Calculations on Tb2Re3Si5 in P4/mnc with DFT (r2SCAN) yield a bulk modulus of 175 GPa.

With DFT (r2SCAN), we obtain for Hf2Fe2Si2C in C2/m a plasma frequency of 2.61 eV, a rms Fermi velocity of 3.24 ×10⁵ m/s, a resistivity times mean free path of 25.2 ×10⁻¹⁶ Ω m², a lowest plasma frequency of 2.23 eV, a highest plasma frequency of 3.22 eV and a resistivity times mean free path along best axis of 18.3 ×10⁻¹⁶ Ω m².

With DFT (r2SCAN), we obtain for Hg2GeSiP4 in I-4, No. 82 (remark: signs depend on the cell's orientation) a Pockels coefficient (r63) of -5.40 pm/V, a Pockels coefficient (r41) of -4.57 pm/V, a Pockels coefficient (r51) of 0.37 pm/V and a Pockels coefficient (r13) of 0.26 pm/V.

Calculations on amorphous As28Ge21S30Te21 with r2SCAN+rVV10 (remark: a learned potential made the glass) yield a density of 4.202 g/cm³, a Young's modulus of 21.177 GPa, a mean coordination of 2.700, a mean bond length of 2.430 Å and a formation energy of -0.058 eV/atom.

With r2SCAN+rVV10 shifted to the HSE06 gap, we obtain for K3SbTe4 in I-43m, No. 217 a refractive index at long wavelengths of 2.54, an electronic permittivity of 6.44, a refractive index at 589 nm of 3.40, an onset of direct absorption at 1 per μm of 1.76 eV, a computed onset above band gap of 0.74 eV and an onset of direct absorption at 10 per μm of 2.21 eV.

With r2SCAN+rVV10 with HSE06 band edges, we obtain for a magnesium vacancy defect in ZnMg4Se5 in R3m, No. 160 (site 3a at 0 0 0.4, in the growth that favours it most) a formation energy with Fermi level at valence band top (charge +2) of 1.29 eV, a formation energy with Fermi level at valence band top (charge -1) of 3.20 eV and a formation energy with Fermi level at valence band top (charge -2) of 5.03 eV.

Calculations on fluorine at the oxygen position in TiK2O3 in Cmcm, No. 63 (site 8e at 0.37 0 0, in the growth that favours it most) with r2SCAN with HSE06 band edges yield a formation energy with Fermi level at valence band top (charge +1) of -3.04 eV, a formation energy with Fermi level at valence band top (charge 0) of 1.22 eV and a formation energy with Fermi level at valence band top (charge -1) of 7.22 eV.

Calculations on a-Ge20S47Sb20Sn13 with DFT (r2SCAN) (remark: a learned potential made the glass) yield a static dielectric constant of 26.269.

Calculations on Al2ZnTe3Se in P1, No. 1 with r2SCAN+rVV10 yield a bulk over shear modulus of 1.67, a longitudinal sound speed of 3.83 km/s, a transverse sound speed of 2.21 km/s, a mean sound speed of 2.45 km/s, a Debye temperature of 239 K and a minimum lattice thermal conductivity of 0.49 W/(m K).

With DFT (r2SCAN), we obtain for Al2IrRh in Fm-3m, No. 225 a reflectance (450 nm) of 42 %, a reflectance (550 nm) of 45 %, a reflectance (633 nm) of 49 % and a reflectance (650 nm) of 50 %.

Calculations on PrBi2O4Cl in P4/mmm (at 300 K) with DFT (r2SCAN) yield a frequency below which heat is carried in 100 nm grains (50%) of 70 cm-1 and a frequency below which heat is carried in 100 nm grains (90%) of 320 cm-1.

Calculations on Rb2BaCd2Se4 in C2/m with r2SCAN+rVV10 yield an electrons per atom (filled shells, Se 4p) of 5.3 and a band centre from the valence band top (filled shells, Se 4p) of -1.52 eV.

Calculations on Y6ZnGe2S14 in P3 with DFT (r2SCAN) (remark: signs depend on the cell's orientation) yield a piezoelectric stress coefficient (e11) of -0.06 C/m², a piezoelectric stress coefficient (e14) of 0.06 C/m², a piezoelectric stress coefficient (e15) of 0.10 C/m², a piezoelectric stress coefficient (e22) of -0.05 C/m², a piezoelectric stress coefficient (e31) of 0.25 C/m² and a piezoelectric stress coefficient (e33) of -1.98 C/m².

With r2SCAN with HSE06 band edges, we obtain for As on B's site in cubic BAs in F-43m (remark: further charges may be stable) a zero phonon line (electron capture at charge +2) of 1.09 eV, a relaxation energy (electron capture at charge +2) of 0.10 eV, a mean phonon energy (electron capture at charge +2) of 45 meV, a lower bound on the Huang Rhys factor (electron capture at charge +2) of 2.2, a classical barrier to nonradiative capture (electron capture at charge +2) of 2.47 eV and an emission peak if radiative (electron capture at charge +2) of 0.99 eV.

Calculations on AuRh3Y2 in R-3m, No. 166 with DFT (r2SCAN) yield an interband ε2 (3 eV) of 14 and an interband ε2 (5 eV) of 6.8.

With DFT (r2SCAN), we obtain for PbLuCuSeS2 in Cmcm a volume of 22 Å³ per atom.

Calculations on the (10-10) surface of YNi2Ga in P63/mmc (10.6 Å film) with GAM (remark: doubtful) yield a density of states within about 0.2 eV of the Fermi level of 0.754 states/eV per atom.

Calculations on thulium at the barium position in NbAlBa2O6 in Fm-3m, No. 225 (in the growth that favours it most) with r2SCAN with HSE06 band edges (remark: further charges may be stable) yield a formation energy with Fermi level in mid gap of 1.36 eV.

Calculations on Y3Pt2Ge3 in Cmcm with DFT (r2SCAN) yield an elastic constant (C11) of 211 GPa, an elastic constant (C12) of 72.4 GPa, an elastic constant (C13) of 73.8 GPa, an elastic constant (C22) of 191 GPa, an elastic constant (C23) of 61.4 GPa and an elastic constant (C33) of 177 GPa.

Calculations on In7Cl9 in Pa-3 with r2SCAN+rVV10 shifted to the HSE06 gap yield a refractive index at long wavelengths of 2.27, an electronic permittivity of 5.14, a refractive index at 589 nm of 2.42, an onset of direct absorption at 1 per μm of 3.05 eV, a computed onset above band gap of 0.34 eV and an onset of direct absorption at 10 per μm of 3.27 eV.

With DFT (r2SCAN), we obtain for Au2CdF8 in P4/mcc, No. 124 a static dielectric constant of 5.

Calculations on a neutral S-on-Pt antisite in TiPtS4 in P-3m1 (36-atom cell) with r2SCAN+D3(BJ) yield a mean outward shift of the defect site's first shell of neighbours of 0.043 Å and a largest shift of a host atom of 0.058 Å.

Calculations on RhMn2Se4 in Cm, No. 8 with DFT (r2SCAN) yield a largest spin moment within a sphere of 4.13 μB.

With r2SCAN+rVV10, we obtain for Y2HfS5 in Cmcm (remark: has imaginary modes) a most imaginary phonon frequency of -39 cm-1, a highest phonon frequency of 430 cm-1 and a highest longitudinal phonon frequency at gamma of 430 cm-1.

With PET-OMat-S (machine-learned potential), we obtain for Al6Cd2ZnW3 in Fmmm, No. 69 a transverse speed of sound in a polycrystal of 3.300 km/s and an elastic Debye temperature of 430.3 K.

Calculations on a statistically disordered mixed crystal of Y0.767Mg0.233S in Fm-3m, No. 225 with DFT (r2SCAN) yield a mixing energy of 46.2 meV/atom, an interaction parameter of 0.517 eV per shared site, a density of 4.29 g/cm³ and a volume above Vegard's law of 1.2 %.

Calculations on electrons in Cs3VO(CO3)(O2)2 in Cm with HSE06 + spin-orbit coupling (remark: The electrons are so heavy that they may hop rather than move in bands, which the calculation assumes) yield a Seebeck coefficient at 600 K (doping 1e+18 per cm³) of -736 μV/K, a Seebeck coefficient at 600 K (doping 1e+19 per cm³) of -538 μV/K, a Seebeck coefficient at 600 K (doping 1e+20 per cm³) of -339 μV/K and a Seebeck coefficient at 600 K (doping 1e+21 per cm³) of -139 μV/K.

Calculations on Zn4Cu4Ir in I4/mmm, No. 139 with DFT (r2SCAN) yield a computed band gap of 0.0 eV.

Calculations on Ba3Sr4O7 in Immm with DFT (r2SCAN) yield a rms displacement at 298 K (O, a) of 0.104 Å, a rms displacement at 298 K (O, b) of 0.108 Å and a rms displacement at 298 K (O, c) of 0.103 Å.

With r2SCAN+D4, we obtain for a neutral Sb vacancy (site 1 of 8) in In3GaAl4Sb8 in Pm (32-atom cell, from the pure elements) a formation energy of 2.5 eV.

With hybrid DFT (HSE06), we obtain for Al12SrO19 in P63mc, No. 186 a computed band gap of 6.5 eV. Experimentally, Al12SrO19 (magnetoplumbite, P63/mmc) has a band gap of 7.6 eV (approximate).

With DFT (r2SCAN), we obtain for V2W2C3 in C2/m a volume of 11 Å³ per atom.